Computed values

According to r2SCAN+rVV10, the Fm$\bar{3}$m Pd (111)/R$\bar{3}$m Sr$_{3}$V$_{2}$O$_{8}$ (0001) interface (remark: this method failed a lab check: work of separation) has an ideal work of separation (W$_{sep}$) of 0.841 J m⁻².

According to r2SCAN+rVV10, the P6$_{3}$/mmc PtSb (10$\bar{1}$0)/P2$_{1}$3 RuSi (110) interface (remark: this method failed a lab check: work of separation) has an ideal work of separation (W$_{sep}$) of 2.37 J m⁻².

At the r2SCAN+rVV10 level, R-3m As(0001) on Cmcm BaCu4S3(010) (remark: this method failed a lab check: work of separation) shows an ideal work of separation (W$_{sep}$) of 0.517 J m⁻².

According to r2SCAN+rVV10, R-3m RbLaO2(10-14) on Pnma Sr2Ge(001) has an ideal work of separation (W$_{sep}$) of 0.59 J m⁻², a minimum interfacial distance of 2.41 Å and an interfacial dipole energy of -1.06 eV.

According to r2SCAN+rVV10, the P$\bar{3}$m1 SrMg$_{2}$N$_{2}$ (10$\bar{1}$1)/F$\bar{4}$3m BeSe (110) interface has an ideal work of separation (W$_{sep}$) of 0.758 J m⁻², a minimum interfacial distance of 1.56 Å and an interfacial dipole energy of -1.67 eV.

According to r2SCAN+rVV10, the I4/mmm NbPd$_{3}$ (001)/I$\bar{4}$ ZnAl$_{2}$Se$_{4}$ (100) interface (remark: this method failed a lab check: work of separation) has an ideal work of separation (W$_{sep}$) of 1.90 J m⁻².

According to r2SCAN+rVV10, Fm-3m Au(111) on Pnnm CrB4(001) has an ideal work of separation (W$_{sep}$) of 2.96 J m⁻², a minimum interfacial distance of 2.19 Å and a work function difference (Au minus CrB$_{4}$) of 0.319 eV.

At the r2SCAN+rVV10 level, RuAl (110) bonded to C54-structured TiSi$_{2}$ (001) (remark: this method failed its lab check) shows a separation work of 4.64 J m⁻², an adhesion work (no more than twice the surface energy of the metal) of 4.64 J m⁻² and a Young contact angle θ$_{Y}$ of 44 deg.

According to r2SCAN+rVV10, the Fm$\bar{3}$m Al (100)/Pm$\bar{3}$m KNiF$_{3}$ (100) interface (remark: this method failed a lab check: work of separation) has an ideal work of separation (W$_{sep}$) of 1.19 J m⁻².

At the r2SCAN+rVV10 level, the R3m NiS (02$\bar{2}$1)/P$\bar{3}$m1 PtTe$_{2}$ (0001) interface shows an ideal work of separation (W$_{sep}$) of 0.75 J m⁻², a minimum interfacial distance of 2.43 Å and a work function difference (NiS minus PtTe$_{2}$) of 0.84 eV.

According to r2SCAN+rVV10, the P4$_{2}$/mnm SnO$_{2}$ (100)/I4/mmm Ca$_{4}$Bi$_{2}$O (001) interface has an ideal work of separation (W$_{sep}$) of 1.36 J m⁻², a minimum interfacial distance of 2.17 Å and an interfacial dipole energy of 2.28 eV.

At the r2SCAN+rVV10 level, Sb(0001) on MgF2(110) (rutile structure) (remark: this method failed a lab check: a work of adhesion's change between two substrates) shows a separation work of 0.240 J m⁻², an adhesion work (no more than twice the surface energy of the metal) of 0.244 J m⁻² and a Young contact angle θ$_{Y}$ of 101 deg.